Task: estimate the r2SCAN+rVV10 result for monoclinic C15H17O4P (#4).
Answer: enthalpy of formation -0.33 eV atom⁻¹